Computed values

r²SCAN run on BeZn3Se4 [P-43m] finished: conventional cell volume = 170.0 Å³, number of atoms in the cell = 8, volume per atom = 21.25 Å³
r²SCAN+U run on Ni5F12 [C2/m] finished: volume of the conventional unit cell (34 atoms) = 379.1 Å³
EAM (force field) run on W (tungsten) [Im-3m] finished: unit cell volume (2 atoms) = 31.70 Å³
SevenNet-0 (machine-learned potential) run on Ga2AlSbAs2 [P3m1] finished: unit cell volume (Z = 1) = 155.2 Å³
PBE+D3(BJ) run on ZrF (zirconium monofluoride) [R-3m] finished: unit cell volume (hexagonal axes) = 198.9 Å³, number of atoms in the cell = 12
r²SCAN+rVV10 run on Rb2ThTe3 [C2/m] finished: unit cell volume (24 atoms) = 992.9 Å³
PET-OMat-S (machine-learned potential) run on LuRuS2 [R-3m] finished: volume of the conventional unit cell (hexagonal axes) = 200.7 Å³, number of atoms in the cell = 12
BEEF-vdW run on pyrite-type manganese ditelluride [Pa-3] finished: unit cell volume (12 atoms) = 341.4 Å³
PET-MAD-S 1.6 (machine-learned potential) run on HfTaW2Mo4 [P4/mmm] finished: cell volume V (8 atoms) = 132.3 Å³
GGA-PBEsol run on TaNb3Ni2 [Fmm2] finished: unit-cell volume (24 atoms) = 365.8 Å³
r²SCAN run on Ca4Au3Bi [I4/mmm] finished: volume of the unit cell = 404.3 Å³, number of atoms in the cell = 16, volume per atom = 25.27 Å³
GGA-PBEsol run on InAl2GaN3Sb [P1] finished: cell volume V = 247.3 Å³, number of atoms in the cell = 16, volume per atom = 15.46 Å³